Calculations on Cu₂HgSiSe₃S [Cm] with an optimally tuned hybrid (PBE-based) yield a tuned share of exact exchange at short range of 27.3 % and a spread of the Wannier function that it's tuned on of 0.66 Å².

Calculations on ilmenite lithium metaniobate with an optimally tuned hybrid (PBE-based) yield a tuned share of exact exchange at short range of 23.2 % and a spread of the Wannier function that it's tuned on of 1.09 Å².